r2SCAN gives the XPS Si 2p signal of disilicon dinitride oxide (Cmc21, No. 36) (reference: silicon, in space group 227) a binding energy EB (E_VBM = 0) of 100.21 eV, a XPS binding energy shift of 1.42 eV, a core-level shift in the initial-state approximation of -0.53 eV and a final-state contribution to the core-level shift of 1.95 eV.
r2SCAN+U predicts that the XPS Ca 2p3/2 signal of CaNi4O8 (R-3m, No. 166) has a binding energy EB (E_VBM = 0) of 346.91 eV.
r2SCAN predicts that the Ge 3d core level of B20 RuGe (P213) (reference: germanium, in space group 227) has a binding energy EB (E_VBM = 0) of 29.06 eV, a XPS binding energy shift of -0.30 eV, a core-level shift in the initial-state approximation of -0.06 eV and a final-state contribution to the core-level shift of -0.24 eV.
r2SCAN predicts that the Y 3d core level of CaYO(BO3) (Pnma) (reference: yttrium, in space group 194) has a binding energy EB (E_VBM = 0) of 154.75 eV, a XPS binding energy shift of -1.05 eV, a core-level shift in the initial-state approximation of -3.65 eV and a final-state contribution to the core-level shift of 2.60 eV.
HSE06 predicts that the XPS O 1s signal of NbVO4 (I41md, No. 109) has a binding energy EB (E_VBM = 0) of 527.92 eV.
HSE06 gives the XPS S 2p3/2 signal of Cu2SiS3 (Cmc21, No. 36) a binding energy EB (E_VBM = 0) of 161.79 eV.
HSE06 gives the XPS O 1s signal of aluminium tetraoxycarbide (Cmc21, No. 36) a binding energy EB (E_VBM = 0) of 528.29 eV.
r2SCAN predicts that the XPS Zn 2p signal of zinc telluride (reference: zinc, in space group 194) has a binding energy EB (E_VBM = 0) of 1021.61 eV, a XPS binding energy shift of -0.19 eV, a core-level shift in the initial-state approximation of -1.06 eV and a final-state contribution to the core-level shift of 0.88 eV.
HSE06 gives the XPS Cu 2p3/2 signal of MgCuP (P4/nmm, No. 129) a binding energy EB (E_VBM = 0) of 931.37 eV.
r2SCAN gives the XPS S 2p signal of Zn4B6O12S (I-43m, No. 217) (reference: 2H-TaS2, in space group 194) a binding energy EB (E_VBM = 0) of 160.65 eV, a XPS binding energy shift of -0.16 eV, a core-level shift in the initial-state approximation of -1.57 eV and a final-state contribution to the core-level shift of 1.40 eV.
HSE06 gives the XPS In 3d5/2 signal of Bi2In4S9 (P21/m, No. 11) a binding energy EB (E_VBM = 0) of 440.76 eV.
r2SCAN gives the XPS Ba 3d signal of Ba2WO5 (Pnma, No. 62) (reference: barium, in space group 229) a binding energy EB (E_VBM = 0) of 778.12 eV, a XPS binding energy shift of -2.38 eV, a core-level shift in the initial-state approximation of -4.26 eV and a final-state contribution to the core-level shift of 1.88 eV.
HSE06 predicts that the XPS Cu 2p3/2 signal of orthorhombic BaCu2S2 has a binding energy EB (E_VBM = 0) of 930.02 eV.